Zr₄Co₇Ge₆ (Im3̄m, No. 229) | r2SCAN meta-GGA | plasma frequency: 1.38 eV | root mean square (RMS) electron velocity on the Fermi surface: 1.55 ×10⁵ m/s | interconnect figure of merit ρλ: 44.5 ×10⁻¹⁶ Ω m² | transport spin polarization Pt: 96 %
Sm₃BeCrS₇ (P6₃, No. 173), temp. 300 K | r2SCAN meta-GGA | κph: 2.5 W m-1 K-1 | phonon thermal conductivity of the isotopically pure crystal: 2.5 W m-1 K-1 | lattice thermal conductivity at a grain size of 100 nm: 1.6 W m-1 K-1 | phonon thermal diffusivity: 1.4 mm²/s | constant-volume volumetric heat capacity ρc_v: 1.78 MJ/(m³ K) | anharmonic linewidth/frequency (heat-capacity-weighted, %): 1.5
Sc₄GaC₂S (P6̄m2, No. 187) | r2SCAN meta-GGA | L* value: 70 | colour parameter a*: -2 | b* (CIELAB color): 8 | CIELAB chroma: 8
Zn₂CrO₄ (P4₁22, No. 91) | r2SCAN meta-GGA | K0: 185 GPa
Pb₂SnS₃ (Pmmn, No. 59) | HSE06 hybrid DFT | cell volume per atom: 26.7 Å³/atom
Tl₅I₃Br₂ (C2/m, No. 12) | r²SCAN+rVV10 | ΔE(VB1–VB2): 0.44 eV
Y3Cu3Sb4 (I-43d), electrons | HSE06 + spin-orbit coupling | maximum PF/τ at 300 K: 3.9 ×10¹⁰ W/(m K² s) | maximum PF/τ at 600 K: 10 ×10¹⁰ W/(m K² s) | maximum PF/τ at 900 K: 20 ×10¹⁰ W/(m K² s)
Zr₃Se (Cmcm, No. 63), [010] axis strained uniaxially by +3% | MACE-MPA-0 (machine-learned potential) | cell volume per atom: 20.9 Å³/atom